Simulation summary

r²SCAN+rVV10 gives the YMg(100) [Pm-3m]/SrAgP(10-10) [P6<sub>3</sub>/mmc] interface (remark: this method failed a lab check: work of separation) a work of separation of 1.65 J/m².
r²SCAN+U gives BaFe2(P2O7)2 [P-1] a highest phonon frequency of 1271 cm-1, a highest longitudinal phonon frequency at gamma of 1266 cm-1, a mean phonon frequency of 498 cm-1, a Debye temperature of the mean phonon frequency of 955 K, a widest phonon gap of 141 cm-1 and a zero point energy of 92.6 meV/atom.
r²SCAN+rVV10 gives K<sub>6</sub>SrCl<sub>8</sub> [Fm-3m, No. 225] an energy above hull of 23 meV/atom, a cohesive energy of 3.60 eV/atom and a density of 2.07 g/cm³.
DFT (PBEsol) gives GdIrSi<sub>3</sub> [I4mm, No. 107] a volume of 16.9 Å³/atom.
HISS predicts that ordered Ta<sub>0.5</sub>Nb<sub>0.5</sub>Pt<sub>2</sub> [P-3m1, No. 164] has a theoretical band gap of 0.00 eV.
r2SCAN meta-GGA gives SrZn2As2 [Pnma] a shear modulus of 30 GPa and a Young's modulus of 77 GPa.
r2SCAN meta-GGA predicts that Ta4Mn3Fe [Pmmm] has a states at the Fermi level of 0.48 per eV per atom.
r²SCAN+rVV10 with HSE06 band edges gives a Sn<sub>i</sub> center in chalcopyrite cadmium tin diarsenide (remark: further charges may be stable) a transition level above valence band (+2/+1) of 0.26 eV, a transition level below conduction band (+2/+1) of 0.01 eV, a transition level above valence band (+1/0) of 0.27 eV and a transition level below conduction band (+1/0) of 0.00 eV.
DFT (PBEsol) gives Zn4Se3Te [Pmm2] a formation energy of -0.59 eV/atom.
r²SCAN + spin-orbit coupling gives ScIrO<sub>4</sub> [P2<sub>1</sub>/c, No. 14] an orbital moments (spins along [0.40 0 1], Ir) of 0.139 μB and an orbital moments (spins along [4 0 −1], Ir) of 0.017 μB.
r2SCAN meta-GGA gives YCo<sub>3</sub>Si [I4mm, No. 107] a largest atomic moment of 1.88 μB, a magnetisation of 0.00 T, a size of the spin polarisation at Fermi level of 0.00 % and a lead of parallel spins over the best other order of -64 meV per magnetic atom.
r²SCAN+rVV10 predicts that Rb3CrS3 [P-1] has a Curie Weiss temperature of -8.7 K.